Simulation summary

- monoclinic Pt3Ir4Fe2 (C2/m, No. 12): GGA-PBEsol (remark: not the ground state) mean distance from Ir to its 12 nearest neighbours 2.693 Å